First-principles data

zavaritskite (bismuthyl fluoride) / DFT-r2SCAN / Raman shift of the strongest line: 169 cm^-1 / area % of the strongest Raman peak: 69 / Raman efficiency dS/dΩ of the most intense line: 390 ×10⁻⁹ per cm per sr / Raman scattering efficiency integrated over the whole spectrum: 570 ×10⁻⁹ per cm per sr / ⟨ε∞⟩: 4.57
AgAsSe3F6 (C2/m) / r2SCAN+rVV10 and r2SCAN / Raman shift of the strongest line: 273 cm^-1 / area % of the strongest Raman peak: 25 / Raman efficiency dS/dΩ of the most intense line: 500 ×10⁻⁹ per cm per sr / Raman scattering efficiency integrated over the whole spectrum: 2000 ×10⁻⁹ per cm per sr / ⟨ε∞⟩: 3.63
delafossite CuRhO2 (No. 166) / DFT-r2SCAN / Raman shift of the strongest line: 657 cm^-1 / area % of the strongest Raman peak: 55 / Raman efficiency dS/dΩ of the most intense line: 3000 ×10⁻⁹ per cm per sr / Raman scattering efficiency integrated over the whole spectrum: 5400 ×10⁻⁹ per cm per sr / ⟨ε∞⟩: 9.72
β-TaON (P21/c) / DFT-r2SCAN / Raman shift of the strongest line: 130 cm^-1 / area % of the strongest Raman peak: 18 / Raman efficiency dS/dΩ of the most intense line: 740 ×10⁻⁹ per cm per sr / Raman scattering efficiency integrated over the whole spectrum: 4200 ×10⁻⁹ per cm per sr / ⟨ε∞⟩: 7.89
CuZn2AlS4 (No. 121) / DFT-r2SCAN / Raman shift of the strongest line: 299 cm^-1 / area % of the strongest Raman peak: 44 / Raman efficiency dS/dΩ of the most intense line: 440 ×10⁻⁹ per cm per sr / Raman scattering efficiency integrated over the whole spectrum: 990 ×10⁻⁹ per cm per sr / ⟨ε∞⟩: 5.72
β-Ca3Al2N4 / DFT-r2SCAN / Raman shift of the strongest line: 244 cm^-1 / area % of the strongest Raman peak: 13 / Raman efficiency dS/dΩ of the most intense line: 35 ×10⁻⁹ per cm per sr / Raman scattering efficiency integrated over the whole spectrum: 260 ×10⁻⁹ per cm per sr / ⟨ε∞⟩: 5.05
ScAlSe3 (Ama2) / r2SCAN+rVV10 and r2SCAN / Raman shift of the strongest line: 81 cm^-1 / area % of the strongest Raman peak: 21 / Raman efficiency dS/dΩ of the most intense line: 740 ×10⁻⁹ per cm per sr / Raman scattering efficiency integrated over the whole spectrum: 3400 ×10⁻⁹ per cm per sr / ⟨ε∞⟩: 5.92
AgMg2InSe4 (I-42m) / r2SCAN+rVV10 and r2SCAN / Raman shift of the strongest line: 187 cm^-1 / area % of the strongest Raman peak: 34 / Raman efficiency dS/dΩ of the most intense line: 1100 ×10⁻⁹ per cm per sr / Raman scattering efficiency integrated over the whole spectrum: 3400 ×10⁻⁹ per cm per sr / ⟨ε∞⟩: 5.60